crystal  method  atoms swapped into the seed [%]
Cu/Cu(100) at +2% strain, 635 K and 100 ML/s  PBE hop and exchange barriers with kinetic Monte Carlo  0.0